Simulation summary

DFT-r2SCAN gives Nb4RhPt3 (P4/mmm) an interband contribution to ε_2 at 3 eV of 17 and an interband contribution to ε_2 at 5 eV of 13. DFT-r2SCAN predicts that BiMg5Y6 (Immm, orthorhombic) has an interband contribution to ε_2 at 0.5 eV of 26, an interband contribution to ε_2 at 0.75 eV of 26, an interband contribution to ε_2 at 1 eV of 27, an interband contribution to ε_2 at 1.25 eV of 30, an interband contribution to ε_2 at 1.5 eV of 29 and an interband contribution to ε_2 at 2 eV of 19. DFT-r2SCAN gives Sc3Ni2Cu (P4/mmm) an interband contribution to ε_2 at 0.5 eV of 37, an interband contribution to ε_2 at 0.75 eV of 26, an interband contribution to ε_2 at 1 eV of 15, an interband contribution to ε_2 at 1.25 eV of 9.1, an interband contribution to ε_2 at 1.5 eV of 5.7 and an interband contribution to ε_2 at 2 eV of 5.7. DFT-r2SCAN predicts that Zn3Pd4Y (R-3m, rhombohedral) has an interband contribution to ε_2 at 0.5 eV of 60, an interband contribution to ε_2 at 0.75 eV of 41, an interband contribution to ε_2 at 1 eV of 26, an interband contribution to ε_2 at 1.25 eV of 23, an interband contribution to ε_2 at 1.5 eV of 18 and an interband contribution to ε_2 at 2 eV of 9.8. DFT-r2SCAN gives Au3Pd2La (P6/mmm, hexagonal) an interband contribution to ε_2 at 3 eV of 9.5 and an interband contribution to ε_2 at 5 eV of 5.2. DFT-r2SCAN predicts that GaMgSm (P-62m, hexagonal) has an interband contribution to ε_2 at 3 eV of 13 and an interband contribution to ε_2 at 5 eV of 7.0. DFT-r2SCAN predicts that NbMn4Rh (F-43m) has an interband contribution to ε_2 at 3 eV of 21 and an interband contribution to ε_2 at 5 eV of 9.9. DFT-r2SCAN predicts that Mo5Ti2 (R-3m, rhombohedral) has an interband contribution to ε_2 at 3 eV of 20 and an interband contribution to ε_2 at 5 eV of 16. r2SCAN+rVV10 predicts that Hf2ScTe4 (C2/m, monoclinic) has an interband contribution to ε_2 at 0.5 eV of 26, an interband contribution to ε_2 at 0.75 eV of 13, an interband contribution to ε_2 at 1 eV of 13, an interband contribution to ε_2 at 1.25 eV of 11, an interband contribution to ε_2 at 1.5 eV of 9.2 and an interband contribution to ε_2 at 2 eV of 5.6. DFT-r2SCAN gives Al5Ag12Ba2 (R-3m, rhombohedral) an interband contribution to ε_2 at 3 eV of 7.9 and an interband contribution to ε_2 at 5 eV of 4.1. DFT-r2SCAN gives In3Cu8Hf (R3m, rhombohedral) an interband contribution to ε_2 at 0.5 eV of 70, an interband contribution to ε_2 at 0.75 eV of 58, an interband contribution to ε_2 at 1 eV of 73, an interband contribution to ε_2 at 1.25 eV of 72, an interband contribution to ε_2 at 1.5 eV of 49 and an interband contribution to ε_2 at 2 eV of 25. DFT-r2SCAN predicts that In2Ag2PdNiZr2 (P-4m2, tetragonal) has an interband contribution to ε_2 at 3 eV of 13 and an interband contribution to ε_2 at 5 eV of 11. DFT-r2SCAN gives ZnIr2Mg2 (P4/mbm, tetragonal) an interband contribution to ε_2 at 0.5 eV of 4.2, an interband contribution to ε_2 at 0.75 eV of 2.3, an interband contribution to ε_2 at 1 eV of 5.5, an interband contribution to ε_2 at 1.25 eV of 12, an interband contribution to ε_2 at 1.5 eV of 23 and an interband contribution to ε_2 at 2 eV of 29. DFT-r2SCAN gives Rh3ZrSc2 (Cmmm, orthorhombic) an interband contribution to ε_2 at 0.5 eV of 60, an interband contribution to ε_2 at 0.75 eV of 29, an interband contribution to ε_2 at 1 eV of 22, an interband contribution to ε_2 at 1.25 eV of 18, an interband contribution to ε_2 at 1.5 eV of 15 and an interband contribution to ε_2 at 2 eV of 11. DFT-r2SCAN gives Mg4Rh2In3 (C2/m) an interband contribution to ε_2 at 0.5 eV of 59, an interband contribution to ε_2 at 0.75 eV of 41, an interband contribution to ε_2 at 1 eV of 30, an interband contribution to ε_2 at 1.25 eV of 23, an interband contribution to ε_2 at 1.5 eV of 17 and an interband contribution to ε_2 at 2 eV of 14. DFT-r2SCAN gives Cu2Pt2Ti (C2/m, monoclinic) an interband contribution to ε_2 at 3 eV of 22 and an interband contribution to ε_2 at 5 eV of 7.3. DFT-r2SCAN predicts that ScPt2Si (Cmcm) has an interband contribution to ε_2 at 3 eV of 19 and an interband contribution to ε_2 at 5 eV of 10. DFT-r2SCAN gives In2ZnHf6 (P-62m, hexagonal) an interband contribution to ε_2 at 3 eV of 11 and an interband contribution to ε_2 at 5 eV of 8.5. DFT-r2SCAN predicts that BiIn5 (C2/m, monoclinic) has an interband contribution to ε_2 at 3 eV of 7.0 and an interband contribution to ε_2 at 5 eV of 1.7. DFT-r2SCAN predicts that Ga2Ag5La (Immm, orthorhombic) has an interband contribution to ε_2 at 3 eV of 5.9 and an interband contribution to ε_2 at 5 eV of 6.6. DFT-r2SCAN gives AgCa2 (Pnma, orthorhombic) an interband contribution to ε_2 at 0.5 eV of 93, an interband contribution to ε_2 at 0.75 eV of 39, an interband contribution to ε_2 at 1 eV of 23, an interband contribution to ε_2 at 1.25 eV of 14, an interband contribution to ε_2 at 1.5 eV of 8.8 and an interband contribution to ε_2 at 2 eV of 4.8. DFT-r2SCAN gives Au5Pt3 (Cmmm, orthorhombic) an interband contribution to ε_2 at 0.5 eV of 47, an interband contribution to ε_2 at 0.75 eV of 33, an interband contribution to ε_2 at 1 eV of 27, an interband contribution to ε_2 at 1.25 eV of 24, an interband contribution to ε_2 at 1.5 eV of 21 and an interband contribution to ε_2 at 2 eV of 17. DFT-r2SCAN gives Zn2Rh3Ta (P4/mmm, tetragonal) an interband contribution to ε_2 at 3 eV of 16 and an interband contribution to ε_2 at 5 eV of 12. DFT-r2SCAN gives Cu3La2 (Cmce, orthorhombic) an interband contribution to ε_2 at 3 eV of 9.5 and an interband contribution to ε_2 at 5 eV of 6.7. DFT-r2SCAN gives NiSrAs2 (Cmcm, orthorhombic) an interband contribution to ε_2 at 3 eV of 8.3 and an interband contribution to ε_2 at 5 eV of 7.6. r2SCAN+rVV10 predicts that Ag5Br4Cl2 (C2/m, monoclinic) has an interband contribution to ε_2 at 0.5 eV of 9.8, an interband contribution to ε_2 at 0.75 eV of 2.9, an interband contribution to ε_2 at 1 eV of 2.4, an interband contribution to ε_2 at 1.25 eV of 1.6, an interband contribution to ε_2 at 1.5 eV of 0.68 and an interband contribution to ε_2 at 2 eV of 0.27. r2SCAN+rVV10 predicts that Pt2Te4Cl (R-3m) has an interband contribution to ε_2 at 3 eV of 14 and an interband contribution to ε_2 at 5 eV of 6.5. DFT-r2SCAN gives Y6GeAs3S2 (C2/m) an interband contribution to ε_2 at 3 eV of 8.4 and an interband contribution to ε_2 at 5 eV of 8.0. DFT-r2SCAN predicts that AlIn2Zr6 (P-62m, hexagonal) has an interband contribution to ε_2 at 0.5 eV of 35, an interband contribution to ε_2 at 0.75 eV of 34, an interband contribution to ε_2 at 1 eV of 30, an interband contribution to ε_2 at 1.25 eV of 19, an interband contribution to ε_2 at 1.5 eV of 24 and an interband contribution to ε_2 at 2 eV of 16. DFT-r2SCAN predicts that Y2RuIn3 (P63/mmc) has an interband contribution to ε_2 at 0.5 eV of 29, an interband contribution to ε_2 at 0.75 eV of 36, an interband contribution to ε_2 at 1 eV of 42, an interband contribution to ε_2 at 1.25 eV of 26, an interband contribution to ε_2 at 1.5 eV of 27 and an interband contribution to ε_2 at 2 eV of 19. DFT-r2SCAN gives ZnCuBa (P-6m2, hexagonal) an interband contribution to ε_2 at 0.5 eV of 36, an interband contribution to ε_2 at 0.75 eV of 31, an interband contribution to ε_2 at 1 eV of 37, an interband contribution to ε_2 at 1.25 eV of 32, an interband contribution to ε_2 at 1.5 eV of 15 and an interband contribution to ε_2 at 2 eV of 9.5. DFT-r2SCAN gives NiP2 (Pnnm, orthorhombic) an interband contribution to ε_2 at 3 eV of 26 and an interband contribution to ε_2 at 5 eV of 9.8.